{"formula": "Al₂Si₂O₇", "sg": "No. 15", "xc": "Boltzmann equation in r2SCAN+U", "share of the lattice thermal conductivity that is tunnelling between modes at 300 K by the Boltzmann equation in r2SCAN+U [%]": 2.49, "ratio of the best direction's lattice thermal conductivity to the worst's at 300 K by the Boltzmann equation in r2SCAN+U": 1.20, "lattice thermal conductivity in its worst direction at 300 K by the Boltzmann equation in r2SCAN+U [W/(m K)]": 20.09, "mean width of the phonons, as a share of their frequency, at 300 K by the Boltzmann equation in r2SCAN+U [%]": 0.74, "mean lattice thermal conductivity in r2SCAN+U at 300 K [W/(m K)]": 21.8}
{"formula": "V₃Li₄OF₁₁", "sg": "No. 1", "xc": "Boltzmann equation in r2SCAN+U", "share of the lattice thermal conductivity that is tunnelling between modes at 300 K by the Boltzmann equation in r2SCAN+U [%]": 39.00, "mean width of the phonons, as a share of their frequency, at 300 K by the Boltzmann equation in r2SCAN+U [%]": 5.60}